First-principles data

Crystal  Space group  Case  Method  Remark  Result
neptunium disilicide  C2/c  +1.5% (001) biaxial strain  MACE-MPA-0 (machine-learned potential)  -  volume 18.6 Å³/atom
NbScB4  Immm  -  DFT-r2SCAN  -  total e–ph coupling constant 0.17; percentage of the electron-phonon coupling constant λ from the three lowest branches 40 %; critical temperature for superconductivity 0.00 K; Tc^aniso 0.00 K; Sommerfeld constant γ including the electron-phonon factor (1 + λ) 2.2 mJ/(K² mol of formula units); N(EF) for both spins 0.13 per eV per atom
BiBaBS4(20-1)  C2/m  Ba termination above S, from the bulk band edges  DFT-HSE06  -  surface electron affinity (EA) 2.70 eV
BiCuTe  Pmn2_1  -  DFT-r2SCAN  without LO-TO splitting  highest-frequency Γ mode without LO–TO splitting 165 cm⁻¹
SnIn2O5  Cmcm  iron at the tin position  r2SCAN with HSE06 band edges  further charges may be stable  zero-phonon line (ZPL) for electron capture at q = +1 1.76 eV; structural relaxation energy after a defect of charge +1 captures an electron 0.97 eV; mean phonon energy ħω for electron capture at q = +1 63 meV; lower bound on the Huang–Rhys factor S for electron capture in charge state +1 15.3; emission peak energy for radiative electron capture in charge state +1 0.79 eV
ScAl(BO3)2  R-3  (01-12) surface, ending in BO over 2 O, from the bulk band edges  DFT-r2SCAN  -  surface electron affinity (EA) 3.47 eV
NbGaBa2O6  Fm-3m  -  DFT-r2SCAN  -  static relative permittivity 33.1
spinel MgLu2Se4  -  -  r2SCAN+rVV10  -  ⟨V_Bader⟩(Lu) 14.4 Å^3; ⟨V_Bader⟩(Mg) 7.1 Å^3; ⟨V_Bader⟩(Se) 37.4 Å^3
orthorhombic yttrium trifluoride  -  neutral fluorine monovacancy (on the site with bonds of Y 2.29, Y 2.30, Y 2.50 Å), neutral charge state, unpaired electrons: 1  CCSD(T) embedded in RPA+  not checked against measurements  E_f relative to half a free F2 molecule 7.27 eV
ZrCrCuS4(001)  Imma  Cu termination above Cr2S4, from the bulk band edges  DFT-HSE06  -  surface electron affinity (EA) 5.06 eV
Ca2TiSnSi2O10  P-1  Cr on Sn's site  r2SCAN with HSE06 band edges  -  zero-phonon line (ZPL) for hole capture at q = -1 2.63 eV; lattice relaxation energy for hole capture by the -1 charge state 0.97 eV; mean energy of the phonons coupled to hole capture by a centre of charge -1 95 meV; S (Huang–Rhys, lower bound) for h⁺ capture at q = -1 10.3; classical hole capture barrier (q = -1) 0.71 eV; PL band maximum ħω_max for radiative capture of a VBM hole in charge state -1 1.66 eV
ordered Hf2CSi0.5Sn0.5  P-6m2  -  PET-OMAD-S (machine-learned potential)  -  volume 16.1 Å³/atom
GaPdSc  P6_3/mmc  -  DFT-r2SCAN  -  imaginary part of the interband dielectric function at 0.5 eV 50; imaginary part of the interband dielectric function at 0.75 eV 26; imaginary part of the interband dielectric function at 1 eV 20; imaginary part of the interband dielectric function at 1.25 eV 16; imaginary part of the interband dielectric function at 1.5 eV 14; imaginary part of the interband dielectric function at 2 eV 15
PdKRbBr4  Pmmm  sheared by +3.38% between the [001] and [100] axes  WC  -  computed minimum direct band gap 1.218 eV
Mg3V2Al18  Fd-3m  -  DFT-r2SCAN  -  number of electrons in occupied 3d states per V atom 4.3; DOS-weighted average of E − EF over occupied V 3d states -1.94 eV; number of electrons in occupied 3p states per Al atom 2.3; DOS-weighted average of E − EF over occupied Al 3p states -4.13 eV
Ni50Mo10B40 glass (at.%)  -  -  DFT-r2SCAN  a learned potential made the glass; this method failed its lab check  total thermal conductivity at 600 K 9.16 W/m-K
LaSr2Se3  C2/m  -  r2SCAN+rVV10  -  imaginary part of the interband dielectric function at 3 eV 0.39; imaginary part of the interband dielectric function at 5 eV 6.2
YGa0.75Lu0.25O3–La0.5Y0.5ScO3 heterointerface, coherently strained to (001)-oriented SrTiO3  -  -  a dielectric-dependent hybrid with spin–orbit coupling  this method failed a lab check: barrier for electrons  conduction-band offset (La0.5Y0.5ScO3 minus YGa0.75Lu0.25O3) 0.260 eV
TaB(001) on top of hexagonal MoTe2(0001)  -  -  r2SCAN+rVV10  -  minimum atom–atom distance between film and substrate 2.83 Å; dipole-induced potential shift at the interface -0.46 eV
zinc blende Si0.5Ge0.5  -  +1.2% (110) biaxial strain  DFT-PBEsol  -  volume 21.6 Å³/atom
Sr4ZnCdGe4O2S12  P-4  -  DFT-PBEsol  -  computed band-gap energy 2.34 eV
Ni4CaSi6  I-42m  -  DFT-r2SCAN  -  worst-axis ρ0λ 27.3 ×10⁻¹⁶ Ω m²
(SnO2)0.642(In2O3)0.235(SiO2)0.123 glass  -  -  r2SCAN+rVV10  a learned potential made the glass  average Z*(In) 3.37 e; average Z*(O) -2.05 e; average Z*(Si) 3.37 e; average Z*(Sn) 4.05 e
Pb3CdTe4  C2/m  -  GFN1-xTB (tight binding)  without LO-TO splitting  highest-frequency Γ mode without LO–TO splitting 150 cm⁻¹
Li2CdSnS4  Pmn21  Li vacancy  r2SCAN with HSE06 band edges  further charges may be stable  ε(1-/0) − Ev 1.03 eV; Ec − ε(1-/0) 2.04 eV
CaCo2Ga3  Cmcm  -  DFT-r2SCAN  -  mass density 6.20 g/cm³; signed distance to the hull of all other phases (positive above) 25 meV atom⁻¹; cohesive energy of the solid 3.68 eV per atom; D(EF) 0.52 per eV per atom
2H-MoSeS  P63mc  -  r2SCAN+rVV10 and r2SCAN  -  maximum longitudinal piezoelectric modulus e 0.27 C/m²; maximum longitudinal piezoelectric coefficient d33* 5.4 pC/N; maximum piezoelectric strain constant in shear 3.9 pC/N; magnitude of the hydrostatic piezoelectric coefficient dh 5.1 pC/N; piezoelectric voltage constant g33 maximized over crystal orientation 92.3 mV m/N; square of the maximum thickness-mode electromechanical coupling factor 2.4 %
Fm-3m Cu(111) on R-3m Ba3V2O8(0001)  -  -  r2SCAN+rVV10 with HSE06 band edges  this method failed a lab check: a barrier's change between two metals on one substrate  Schottky barrier height for electrons 3.41 eV; Schottky barrier height for holes 1.93 eV
Pt4YSr  F-43m  -  DFT-r2SCAN  -  ⟨V_Bader⟩(Sr) 16.0 Å^3; ⟨V_Bader⟩(Y) 15.2 Å^3; ⟨V_Bader⟩(Pt) 21.0 Å^3
PdAgRbCl6  P312  -  DFT-HSE06  -  computed direct gap Eg^dir 1.79 eV; computed band gap with SOC 1.68 eV
GaV2Nb  P4/mmm  -  DFT-r2SCAN  -  Re εr at 633 nm wavelength 11; optical dielectric constant (imaginary part, 633 nm) 30
Ga4HgP4Se  R3m  hydrogen at an interstitial site, at the defect's most favorable μ limit  r2SCAN with HSE06 band edges  -  energy of defect formation with the Fermi level at the gap centre 1.64 eV